DFT-PBEsol predicts that CZTS (Cu2ZnSnS4) [I-4, No. 82] ((001) in-plane biaxial strain of +1.2%) has an energy relative to the unstrained cell of 1.473 meV/atom and a mean in-plane stress, positive in tension of 1.005 GPa.

SCAN+rVV10 gives ScAlN2 [R-3m, No. 166] (under uniaxial strain of -1.6% in the [11-20] direction) an energy relative to the unstrained cell of 3.512 meV/atom and a uniaxial stress, positive in tension of -7.046 GPa.

DFT-r2SCAN predicts that monoclinic Cu2GeS3 [Cc] (-3% biaxial strain in the (100) plane, other dimensions held) (remark: doubtful: two programs disagree under PBEsol) has an energy relative to the unstrained cell of 22.77 meV/atom.

DFT-r2SCAN predicts that calcium tungstate (CaWO4) [I4_1/a, No. 88] (under uniaxial strain of -1.5% in the [001] direction) has an energy relative to the unstrained cell of 1.074 meV/atom and a uniaxial stress, positive in tension of -1.787 GPa.

rVV10 predicts that BSeCl [Amm2, No. 38] (under uniaxial strain of -1% in the [010] direction) has an energy relative to the unstrained cell of 0.150 meV/atom and a uniaxial stress, positive in tension of -0.200 GPa.

PET-OMAD-S (machine-learned potential) predicts that TaInS2 [P-6m2, No. 187] (under uniaxial strain of +2.4% in the [0001] direction) has an energy relative to the unstrained cell of 4.302 meV/atom and a uniaxial stress, positive in tension of 2.600 GPa.

MACE-MPA-0 (machine-learned potential) gives Pt7Ni [Fm-3m] (-3% uniaxial strain along [111]) an energy relative to the unstrained cell of 9.991 meV/atom and a uniaxial stress, positive in tension of -7.014 GPa.

DFT-r2SCAN gives stannite Cu2HgSnTe4 (sheared by +0.75% between the [110] and [001] axes) an energy relative to the unstrained cell of 0.150 meV/atom and a shear stress of 0.209 GPa.

MACE-MPA-0 (machine-learned potential) gives CrRhPtPd [P4mm, No. 99] ((100) in-plane biaxial strain of +3%) an energy relative to the unstrained cell of 32.67 meV/atom and a mean in-plane stress, positive in tension of 11.47 GPa.

Stillinger-Weber (force field) predicts that Hg3Zn3Se4Te2 [P3m1, No. 156] (under uniaxial strain of -1.5% in the [0001] direction) has an energy relative to the unstrained cell of 1.269 meV/atom and a uniaxial stress, positive in tension of -0.992 GPa.

CHGNet 0.3.0 (machine-learned potential) gives Cd2Ge3O8 [C2/m, No. 12] (under uniaxial strain of +2.4% in the [100] direction, other dimensions fixed) an energy relative to the unstrained cell of 3.663 meV/atom and a uniaxial stress, positive in tension of 4.003 GPa.

DFT-PBEsol gives NaBeAs [P6_3/mmc, No. 194] ((10-10) in-plane biaxial strain of -1%) an energy relative to the unstrained cell of 1.629 meV/atom and a mean in-plane stress, positive in tension of -1.152 GPa.